crystal, symmetry, functional, states at Fermi level with spin-orbit coupling [per eV per atom]
La2Cu3Sn6 intermetallic, "I4mm, No. 107", DFT (r2SCAN), 0.33